Simulation summary

ZnBeO2 in Pna21 was studied in DFT-r2SCAN, where its density equals 4.91 g/cm³, its energy above competing phases equals 27 meV/atom and its cohesive energy equals 5.02 eV/atom.
HfPt7Cu in P312 was studied in DFT-r2SCAN, where its density equals 19.33 g/cm³, its energy above competing phases equals 72 meV/atom, its cohesive energy equals 6.07 eV/atom and its states at Fermi level equals 0.66 per eV per atom.